cubic ZnRhIrTi (F4̄3m); PET-OMat-S (machine-learned potential); elastic Debye temperature 388.6 K
orthorhombic In₄RuCa (Pmma); DFT (r2SCAN) (remark: metallic, and in good metals electrons carry most of the heat); bulk over shear modulus 3.13; longitudinal sound speed 3.63 km/s; transverse sound speed 1.72 km/s; mean sound speed 1.93 km/s; Debye temperature 202 K; minimum lattice thermal conductivity 0.48 W/(m K)
orthorhombic Ag₃AuLa₂ (Pmm2), at 2 GPa; hybrid DFT (HSE06); computed band gap 0.00 eV
Ga₄Ir₂Sc₃, thin film exposing the (001) face, thickness ≈ 14 Å, indices referred to the ordered cell; DFT-PBEsol; work function 4.19 eV
rhombohedral Bi₈S₉ (R3̄m); r²SCAN+rVV10; shear modulus 18.3 GPa; Young's modulus 46.7 GPa; Poisson ratio 0.28; density 7.03 g/cm³; hydrostatic bulk modulus 29.1 GPa; universal anisotropy index 2.1
rhombohedral TaNaN₂ (R3̄m); DFT (r2SCAN); field gradient Vzz (Na) -1.02 ×10²¹ V/m²; field gradient's asymmetry (Na) 0.00; quadrupole coupling size (Na) 2.57 MHz; highest NQR line (Na) 1.29 MHz; field gradient Vzz (Ta) 7.27 ×10²¹ V/m²; field gradient's asymmetry (Ta) 0.00
tetragonal Pd₄Ti₃As₄ (I4̄2m); r²SCAN shifted to the HSE06 gap; computed onset above band gap 0.40 eV; onset of direct absorption at 10 per μm 1.81 eV; direct absorption at 589 nm 55 per μm; efficiency of an ideal solar cell 0.5 μm thick by direct absorption 22.6 %
orthorhombic CrCd₂NaF₈ (Cmmm); hybrid DFT (HSE06); computed band gap 5.14 eV
trigonal Mg₄B₂S₆O₂₅ (P3̄), for T = 600 K; DFT (r2SCAN); median speed (heat carriers) 3.8 km/s
orthorhombic NbZr₁₄Hf (Amm2); DFT (r2SCAN); volume 23.1 Å³ per atom
V₃Ba₅O₁₂F apatite(101̄1), outermost layer half a plane of O, subsurface Ba, half a plane of O and O, from the bulk band edges; hybrid DFT (HSE06); surface electron affinity 0.98 eV
rhombohedral TiScP₂ (R3̄m), at 20 GPa; PBEsol+DMFT; largest lasting moment of a d shell in the paramagnet 0.130 μB; largest instantaneous moment of a d shell 1.582 μB; mass enhancement of the quasiparticles 1.105
monoclinic FeSbS (P2₁/c); DFT (r2SCAN); electron Frohlich coupling 0.630; electron polaron binding 25 meV; electron polaron mass 4.8 m_e; mean longitudinal polar phonon 40 meV
amorphous Nb76Hf24 oxide; r²SCAN+rVV10 (remark: a learned potential made the glass; this method failed its lab check; its conductivities tend to be low); Allen-Feldman thermal conductivity (600 K) 0.859 W/(m K)
cubic TlNaRbCsF₆ (F4̄3m); derived from HSE06, and from the study of self-trapping (r²SCAN, with the carrier's self-interaction removed), with any spin-orbit correction; computed band gap, with any spin-orbit shift, less the depth of the self-trapped electron's level 2.53 eV
tetragonal La₈As₄Sb₃P (I4/mmm), uniaxial strain ε = +4.5% along [001]; hybrid DFT (HSE06); computed band gap 0.00 eV